Calculated properties

| crystal | space group | theory | μn computed using full matrix elements [cm² V⁻¹ s⁻¹] | mobility of holes computed using the full matrix elements [cm² V⁻¹ s⁻¹] |
|---|---|---|---|---|
| monoclinic Ag2CdSiTeS3 | #8 | full matrix elements in PBEsol, on HSE06's bands | 390 | 21 |